cubic Ca₈N₄Se (F4̄3m, No. 216)
functional: r2SCAN
vib. free energy (50 K): 43 meV atom⁻¹
vib. free energy (100 K): 41 meV atom⁻¹
vib. free energy (200 K): 27 meV atom⁻¹
vib. free energy (298 K): 4 meV atom⁻¹
vib. free energy (600 K): -107 meV atom⁻¹
vib. free energy (1000 K): -314 meV atom⁻¹

sodalite-type Li₄Be₃(PO₄)₃Cl
functional: r2SCAN
vib. free energy (50 K): 99 meV atom⁻¹
vib. free energy (100 K): 99 meV atom⁻¹
vib. free energy (200 K): 94 meV atom⁻¹
vib. free energy (298 K): 83 meV atom⁻¹
vib. free energy (600 K): 21 meV atom⁻¹
vib. free energy (1000 K): -111 meV atom⁻¹

triclinic PtSe₂F (P1̄, No. 2)
functional: r²SCAN+rVV10
vib. free energy (50 K): 33 meV atom⁻¹
vib. free energy (100 K): 29 meV atom⁻¹
vib. free energy (200 K): 10 meV atom⁻¹
vib. free energy (600 K): -153 meV atom⁻¹
vib. free energy (1000 K): -388 meV atom⁻¹

LaGaSe2 (Pm)
functional: r²SCAN+rVV10
vib. free energy (50 K): 23 meV atom⁻¹
vib. free energy (100 K): 18 meV atom⁻¹
vib. free energy (200 K): -5 meV atom⁻¹
vib. free energy (298 K): -40 meV atom⁻¹
vib. free energy (600 K): -191 meV atom⁻¹
vib. free energy (1000 K): -451 meV atom⁻¹

tetragonal KAmSe₄ (P4/nbm, No. 125)
functional: r²SCAN+rVV10
vib. free energy (50 K): 21 meV atom⁻¹
vib. free energy (100 K): 15 meV atom⁻¹
vib. free energy (200 K): -12 meV atom⁻¹
vib. free energy (298 K): -50 meV atom⁻¹
vib. free energy (600 K): -210 meV atom⁻¹
vib. free energy (1000 K): -483 meV atom⁻¹

monoclinic palladium(II) selenite (C2/m, No. 12)
functional: r²SCAN+rVV10
vib. free energy (50 K): 67 meV atom⁻¹
vib. free energy (100 K): 64 meV atom⁻¹
vib. free energy (200 K): 53 meV atom⁻¹
vib. free energy (298 K): 33 meV atom⁻¹
vib. free energy (600 K): -61 meV atom⁻¹
vib. free energy (1000 K): -241 meV atom⁻¹

ε-diiron nitride
functional: r2SCAN
vib. free energy (50 K): 54 meV atom⁻¹
vib. free energy (100 K): 52 meV atom⁻¹
vib. free energy (200 K): 41 meV atom⁻¹
vib. free energy (298 K): 22 meV atom⁻¹
vib. free energy (600 K): -76 meV atom⁻¹
vib. free energy (1000 K): -263 meV atom⁻¹

monoclinic As₂Se₂S (C2/m, No. 12)
functional: r²SCAN+rVV10
vib. free energy (50 K): 27 meV atom⁻¹
vib. free energy (100 K): 22 meV atom⁻¹
vib. free energy (298 K): -35 meV atom⁻¹
vib. free energy (600 K): -182 meV atom⁻¹
vib. free energy (1000 K): -437 meV atom⁻¹